First-principles data

1. monoclinic NaNd2IrO6 (sodium neodymium iridium oxide) [P21/c]: DFT (r2SCAN) energy of formation -2.46 eV per atom
2. monoclinic Yb2Si5N8 [Cc]: DFT (r2SCAN) energy of formation -1.38 eV per atom
3. cubic Sr3GeS [Pm-3m]: MACE-MPA-0 (machine-learned potential) energy of formation -0.86 eV per atom
4. NaRa4CuO4(CO3)2 [I-42m]: DFT (r2SCAN) energy of formation -2.22 eV per atom
5. WO3 [Pm-3m]: DFT (r2SCAN) energy of formation -2.27 eV per atom [measured: formation enthalpy -2.18 eV/atom (ReO3 type)]
6. monoclinic Ca3PdSi3 (calcium palladium silicide) [C2/m]: DFT (r2SCAN) energy of formation -0.69 eV per atom
7. tetragonal Mg4As2S [I-42d]: hybrid DFT (HSE06) energy of formation -0.84 eV per atom
8. hexagonal BaInP (barium indium phosphide) [P63/mmc]: rev-vdW-DF2 (remark: doubtful: it includes the strain energy of another functional's geometry) energy of formation -0.56 eV per atom
9. InAgSSe [R-3m]: DFT (r2SCAN) energy of formation -0.45 eV per atom
10. orthorhombic SmInO3: hybrid DFT (HSE06) energy of formation -2.58 eV per atom
11. WNiIrRh [I-4m2]: DFT (r2SCAN) energy of formation -0.22 eV per atom
12. tetragonal Zr-Nb-Fe compound ZrNb3Fe8 [P-4m2]: DFT (PBEsol) energy of formation -0.18 eV per atom
13. orthorhombic yttrium scandate [Imma]: r²SCAN+D3(BJ) energy of formation -3.85 eV per atom
14. orthorhombic K-Au-In compound K3Au2In5 [Ibam]: DFT (r2SCAN) energy of formation -0.30 eV per atom
15. monoclinic Sr3HfV2O9 (strontium hafnium vanadium oxide) [C2]: r²SCAN+U energy of formation -3.19 eV per atom
16. MoNiB [I4/mcm], random alloy: DFT (r2SCAN) energy of formation -0.18 eV per atom